Computed values

| formula | symmetry | functional | result |
|---|---|---|---|
| NaSi2O4(OH)·H2O | Fdd2 | r²SCAN | cell volume V (Z = 16) 2066 Å³ |
| AlB2 | P6/mmm | LDA | cell volume V (Z = 1) 24.92 Å³ |
| W3VSi8 | Cmmm | GGA-PBEsol | cell volume V (24 atoms) 317.2 Å³ |
| In2Au4BiSb | Amm2 | PET-OMAD-S (machine-learned potential) | cell volume V 693.3 Å³; number of atoms in the cell 32; volume per atom 21.66 Å³ |
| Pd2AgAl | P4/mmm | HSE | cell volume V (4 atoms) 60.69 Å³ |
| SrNi7Ge12O32 | Cm | r2SCAN+U | cell volume V 1096 Å³; number of atoms in the cell 104 |
| Mg3Ga | R-3m | GGA-PBEsol | cell volume V (hexagonal axes) 961.5 Å³; number of atoms in the cell 48 |
| K3Ca2MoO6 | C2/m | r2SCAN+U | cell volume V (Z = 2) 355.0 Å³ |
| Sr2ScBiO6 | C2/c | SevenNet-l3i5+D3(BJ) (machine-learned potential) | cell volume V (40 atoms) 562.1 Å³ |
| Sn2OS | P4/nmm | HSE06+D3 | cell volume V 165.4 Å³; number of atoms in the cell 8 |
| ScMn2Co3 | R3m | r²SCAN | cell volume V (hexagonal axes) 244.1 Å³; number of formula units Z 3 |
| Sr2YScPd4Zn4 | C2/m | HSE | cell volume V (24 atoms) 527.2 Å³ |
| RbLiReCl6 | Pmmm | r2SCAN+rVV10 | cell volume V 241.6 Å³; number of atoms in the cell 9 |
| TiSeS | R3m | r2SCAN+rVV10 | cell volume V (hexagonal axes) 192.0 Å³; number of atoms in the cell 9 |
| Co7Hg5C3 | Pmma | GGA-PBE | cell volume V (30 atoms) 396.0 Å³ |
| Cs2AgVS4 | Fddd | BEEF-vdW | cell volume V 2144 Å³; number of atoms in the cell 64 |